Calculated properties

With r2SCAN+rVV10, we obtain for In5Bi2 (C2/m) a mean Bader charge (In) of 0.15 e and a mean Bader charge (Bi) of -0.38 e.